Calculated properties

When Si6GeC5 (P31m) (+3% shear deformation between [1-100] and [0001]) is calculated with TPSS, the calculated smallest direct gap is 1.427 eV.
When C14H12FeN2O6 (C2/c) is calculated with r2SCAN+rVV10, the energy separation to the next valence band of the same spin is 0.00 eV.
When UTc2Ni (P4/mmm) is calculated with r2SCAN, the compression modulus is 229 GPa.
We ran PBEsol on a substitutional Au impurity at the Pt site (AuPt) (6-fold site) in PuPt5 (F-43m) (substituted fraction x = 1/20) (remark: not the ground state) and found that its unit cell dimension a is 7.430 Å, its average of the 6 shortest interatomic distances from the doping site is 2.650 Å and its ΔV_atom/V_atom is 0.605 %.
When electrons in forsterite (Mg2SiO4) (Pnma) is calculated with r2SCAN + spin-orbit coupling, the Seebeck coefficient (1e+18 cm⁻³ doping, 600 K) is -474 uV/K, the Seebeck coefficient (1e+19 cm⁻³ doping, 600 K) is -279 uV/K and the Seebeck coefficient (1e+20 cm⁻³ doping, 600 K) is -111 uV/K.
When carbon tetrafluoride (Fdd2) is calculated with HSE06+D3, the calculated band-gap energy is 11.7 eV.
When K2LiSb (R3m) is calculated with r2SCAN (remark: doubtful: two programs disagree under PBEsol), the calculated smallest direct gap is 1.128 eV.
When Hg3CdSe2Te2 (R3m) (on the lattice of Hg3ZnSe2Te2) is calculated with PET-MAD-S 1.6 (machine-learned potential), the lowest optical phonon frequency at Γ (imaginary shown as negative) is 13.68 cm^-1.
When orthorhombic calcium metaplumbate is calculated with r2SCAN, the compression modulus is 130 GPa.
We ran PET-OMat-S (machine-learned potential) on Pt5Cu3 (R-3m) and found that its Voigt–Reuss–Hill shear modulus is 72.78 GPa, its Young's modulus (Voigt–Reuss–Hill average) is 196.4 GPa, its C11 is 343.1 GPa, its C12 is 159.9 GPa, its C13 is 156.7 GPa and its C33 is 325.4 GPa.
We ran r2SCAN+rVV10 with HSE06 band edges on K2SnCl6 (110) [Fm-3m]/Si (110) [Fd-3m], lattice match 2 and found that its valence band offset ΔEv (positive if lower in Si) is -3.50 eV and its conduction band offset ΔEc (positive if lower in Si) is -0.923 eV.
We ran r2SCAN+rVV10 on Ni(C2H8N2)(C2O4) (C2/m) and found that its electron effective mass me* along the b direction is 1.6 mₑ, its effective electron mass along c* is 1.7 mₑ and its electron effective mass along a is 2.9 mₑ.
When MnH2CPO6 (C2/m) is calculated with HSE06, the ion-clamped dielectric constant is 2.57, the n is 1.60, the birefringence δ is 0.099, the below-bandgap Fresnel reflectance is 0.054 and the electronic polarizability is 9.50 Å³ per formula unit.
We ran r2SCAN on Sr2SiO3Cl2 (I4/m) and found that its average Bader volume per Sr atom is 17.6 Å³, its average Bader volume per Si atom is 2.8 Å³, its average Bader volume per O atom is 16.0 Å³ and its average Bader volume per Cl atom is 31.4 Å³.
We ran HSE06 on Cs8Cu16IrV7Se32 (P1) and found that its calculated band-gap energy is 1.4 eV.
When AcAlNpO6 (P312) is calculated with r2SCAN shifted to the HSE06 gap, the threshold energy for direct absorption of 1 per micrometer is 3.72 eV, the calculated absorption edge offset above Eg is 0.14 eV, the threshold energy for direct absorption of 10 per micrometer is 4.59 eV, the direct contribution to the absorption coefficient at 589 nm is 0.00 per μm and the ideal solar cell efficiency for a 0.5 μm thick absorber with direct absorption only is 0.4 %.
We ran MACE-MPA-0 (machine-learned potential) on SnPbGe2 (Pmc21) (remark: without LO-TO splitting) and found that its highest optical phonon frequency at Γ is 180 cm^-1.
When C30H24F6N8O8S2Zn (P-1) is calculated with r2SCAN+rVV10, the NN O–H separation is 0.98 Å, the NN N–H separation is 1.02 Å, the NN C–H separation is 1.08 Å, the NN C–N separation is 1.28 Å, the NN C–F separation is 1.33 Å and the closest C–C contact distance is 1.38 Å.
We ran r2SCAN+D3(BJ) on 4H-tin disulfide (+3.38% shear deformation between [1-100] and [0001]) and found that its strain-induced change in total energy is 0.781 meV per atom and its shear stress σs is 0.315 GPa.
We ran r2SCAN+U on Ni3PtO2(BO3)2 (C2/m) and found that its bulk-to-shear modulus ratio is 2.39, its vl is 6.61 km/s, its transverse acoustic velocity is 3.42 km/s, its average sound speed v_avg is 3.83 km/s, its θD is 536 K and its lower limit of lattice thermal conductivity is 1.7 W/mK.
When perovskite samarium chromite (at T = 600 K) is calculated with r2SCAN+U, the a-axis lattice thermal conductivity of a single 100 nm grain is 3.1 W/mK, the lattice thermal conductivity along the b axis within a single 100 nm grain is 3.2 W/mK and the lattice thermal conductivity along the c axis within a single 100 nm grain is 3.1 W/mK.
When InB4O7 (Pmn21) (at T = 600 K) is calculated with r2SCAN, the lattice thermal conductivity κL is 4.1 W/mK, the monoisotopic lattice thermal conductivity is 4.2 W/mK, the κ_lat (grain size 100 nm) is 3.7 W/mK, the lattice thermal diffusivity αL is 1.0 mm²/s, the ρc_v is 3.96 MJ/(m³ K) and the heat-capacity-weighted anharmonic phonon linewidth as a percentage of frequency is 2.7.
We ran optB88-vdW on RhCu3 (Pmm2) and found that its E_form is 0.1 eV/atom.
When CsHf2(PO4)3 (R-3c) is calculated with r2SCAN (remark: without LO-TO splitting), the highest optical phonon frequency at Γ is 1227 cm^-1.